Simulation summary

Q: What does r2SCAN meta-GGA give for Pd₂Cu₁₀AgAu₁₁ (P4mm)?
A: The cell volume V is 356.2 Å³, the number of formula units Z is 1 and the volume per atom is 14.84 Å³.

Task: estimate the r2SCAN0 result for Cu3Au-type PtCu₃.
Answer: unit-cell volume (Z = 1) 50.08 Å³ and volume per atom 12.52 Å³

Task: estimate the HISS result for YPt₂Pd (P4/mmm).
Answer: volume of the unit cell 68.18 Å³ and number of formula units Z 1

Q: What does CHGNet 0.3.0+D3(BJ) (machine-learned potential) give for Sc₃Al₂N₅ (R3̄m)?
A: The unit-cell volume (hexagonal axes) is 297.8 Å³, the number of formula units Z is 3 and the volume per atom is 9.927 Å³.

Q: What does r2SCAN meta-GGA give for ZrRuSi (P6̄2m)?
A: The conventional cell volume is 142.9 Å³ and the number of atoms in the cell is 9.

Task: estimate the DFT-LDA result for ZnPb₃O₄ (Pmm2).
Answer: volume of the conventional unit cell (8 atoms) 146.3 Å³

Task: estimate the r2SCAN meta-GGA result for NbPtIn (P4/nmm).
Answer: volume of the unit cell 116.2 Å³ and number of atoms in the cell 6

Q: What does r2SCAN+rVV10 give for MgZn2P2 (Fdd2)?
A: The conventional cell volume is 746.8 Å³ and the number of formula units Z is 8.

Task: estimate the r2SCAN meta-GGA result for Cs2LiYF6 (Fm-3m).
Answer: conventional cell volume (40 atoms) 681.6 Å³ and volume per atom 17.04 Å³

Q: What does r2SCAN meta-GGA give for ZrMnSi (P6̄2m)?
A: The unit-cell volume (Z = 3) is 146.7 Å³ and the volume per atom is 16.30 Å³.

Task: estimate the DFT (PBEsol) result for Ga₂PSb (R3m).
Answer: volume of the unit cell (hexagonal axes) 295.3 Å³, number of formula units Z 3 and volume per atom 24.61 Å³

Task: estimate the r2SCAN meta-GGA result for FePd₂Cu (P4/mmm).
Answer: unit cell volume 54.12 Å³ and number of atoms in the cell 4